DFT results

Ba3Mg4Ga4 (No. 71) was studied in r²SCAN, where its energy above the convex hull equals 70 meV per atom, its atomization energy per atom equals 2.52 eV per atom, its density of states at the Fermi energy equals 0.71 per eV per atom, its bare electronic specific heat coefficient γ equals 18.4 mJ/(mol K²) and its D_calc equals 4.21 g/cm³.